AgSbAsO₆ (C2/c) was studied in r2SCAN shifted to the HSE06 gap, where its calculated optical absorption onset relative to Eg equals 0.11 eV, its energy at which direct absorption first reaches 10 per micrometre equals 2.06 eV, its direct-transition absorption coefficient α(589 nm) equals 20 per μm and its ideal solar cell efficiency for a 0.5 μm thick absorber with direct absorption only equals 20.3 %.

Within r2SCAN+rVV10, C₃H₆N₂O₂S (P2₁/c) is found to have an E_above_hull of 96 meV atom⁻¹, a cohesive energy of 4.44 eV per atom and a mass per unit volume of 1.69 g/cm³.

Fe₄Zn (I4/m) was studied in r²SCAN, where its calculated band gap equals 0.0 eV.

Within r2SCAN with spin–orbit coupling, p-type transport in rubidium hexafluoroarsenate (RbAsF₆) (R3̄) (remark: The holes are so heavy that they may hop rather than move in bands, which the calculation assumes) is found to have a 300 K Seebeck coefficient when doped to 1e+18 carriers per cubic centimeter of 850 μV/K, a 300 K Seebeck coefficient when doped to 1e+19 carriers per cubic centimeter of 652 μV/K, a 300 K Seebeck coefficient when doped to 1e+20 carriers per cubic centimeter of 454 μV/K and a 300 K Seebeck coefficient when doped to 1e+21 carriers per cubic centimeter of 256 μV/K.

KAuPSeS₂ (C2/m) was studied in r2SCAN+rVV10, where its calculated band gap equals 1.7 eV.

MnCo2 (C2/m) was studied in r²SCAN, where its g(EF) equals 0.55 per eV per atom.

Within r2SCAN+U, Sr2CrTaO6 (I4/m) is found to have a mh* (ab plane) of 2.1 m₀.

Within r2SCAN+U, manganese sulfate (MnSO₄) (Pmn2₁) (temperature: 600 K) is found to have a median phonon mean free path for heat conduction of 6.2 nm, a median group velocity of heat-carrying phonons of 2.8 km/s and a median lifetime of heat-carrying phonons of 2.1 ps.

Within r2SCAN+D3(BJ), a two-dimensional structure of Sn₂S₃Te (Pmc2₁) (2 ML) is found to have a cleavage energy of 0.3 J m⁻².

Th₃CmO₈ (R3̄m) was studied in HSE, where its calculated band gap equals 0.3 eV.

Within r2SCAN with HSE06 band edges, the Tm/BeTe(110) interface (remark: this method failed a lab check: a barrier's change between two contacts on one III–V crystal; this method failed a lab check: a barrier's change between two nitrides or other such compounds on Si or Ge; 4f levels left out) is found to have an electron injection barrier of 0.94 eV and a hole injection barrier of 1.47 eV.

Within r²SCAN, YTi₂Fe₉ (R3̄m) is found to have a volume of 14 A^3/atom.

Within r²SCAN, Al on Ga's site next to C on O's site in β-Ga2O3 (C2/m) (remark: Al_Ga–C_O(+2) has rearranged away from the named sites; the host may rearrange around Al_Ga–C_O(+2); the host may rearrange around C_O(+2)) is found to have an E_bind for Al_{Ga}⁰ + C_{O}⁺² -> (Al_{Ga}-C_{O})⁺² (> 0 is attractive) of -0.16 eV.

Within PET-OMat-S (machine-learned potential), MgCd3ZnTe5 (R3m) (remark: without LO-TO splitting) is found to have a highest Γ-point phonon frequency of 258 cm^-1.

amorphous La0.8Si0.2O1.6 on Si was studied in r2SCAN with hybrid band edges (remark: a learned potential made the glass; this method failed its lab check), where its conduction band offset (CBO, La₀.₈Si₀.₂O₁.₆ minus Si) equals 2.371 eV and its valence band offset (VBO, barrier for holes from Si into La₀.₈Si₀.₂O₁.₆) equals 2.349 eV.

Within r²SCAN, ZrNb (P4/nmm) is found to have an optical absorption per unit volume of a small spherical particle in water between 400 and 700 nm of 15 μm²/μm³ and an optical absorption per unit volume of a small spherical particle in water between 700 and 1350 nm of 3.9 μm²/μm³.

Within r²SCAN, FeCo₆Ga₃ (P2₁/m) (+3% uniaxial strain parallel to [100]) is found to have a net spin moment of 1.1 Bohr magnetons per atom.

Within r²SCAN, Ti₂FeCo₃ (R3̄m) is found to have an optical absorption per unit volume of a small spherical particle in water between 400 and 700 nm of 11 μm²/μm³ and an optical absorption per unit volume of a small spherical particle in water between 700 and 1350 nm of 3.7 μm²/μm³.

Within GGA-PBEsol, CsK₂Au₃Bi₂ (R3̄m) is found to have a lowest optical-branch frequency at the BZ center (negative for an imaginary mode) of 29.01 cm^-1.

RaSrI₄ (R3̄m) was studied in HSE, where its calculated minimum direct energy gap equals 4.31 eV, its calculated electronic band gap Eg with SOC included equals 4.25 eV and its calculated smallest direct gap including spin–orbit coupling (SOC) equals 4.25 eV.

Ti₂Ir₂PdCuAl₂ (P4̄m2) was studied in r²SCAN, where its ρ × λ (worst axis) equals 14.2 ×10⁻¹⁶ Ω m².

Ag₂Au₃Zn₄ (C2/m) was studied in r²SCAN, where its elastic modulus c46 equals -25.5 GPa.

Within HSE, an interstitial C atom in tungsten trioxide (WO₃) (P2₁/c) is found to have a mean energy of the phonons coupled to hole capture by a centre of charge +3 of 74 meV and an emission linewidth at 300 K for hole capture by the +3 charge state of 0.55 eV.

BaBiRuO₆ (P312) (temperature: 600 K) was studied in r²SCAN, where its phonon thermal conductivity in the a direction inside one 100 nm grain equals 1.9 W m-1 K-1, its intragrain lattice thermal conductivity along b for a grain size of 100 nm equals 1.9 W m-1 K-1 and its intragranular κ_lat along the c axis (grain size 100 nm) equals 1.2 W m-1 K-1.